First-principles data

the strontium gallium silicide Sr₆GaSi₂ [Immm, No. 71] was studied in DFT-r2SCAN, where its elastic constant (C11) equals 50.9 GPa, its elastic constant (C12) equals 12.9 GPa, its elastic constant (C13) equals 10.7 GPa, its elastic constant (C22) equals 45.5 GPa, its elastic constant (C23) equals 10.0 GPa and its elastic constant (C33) equals 62.2 GPa.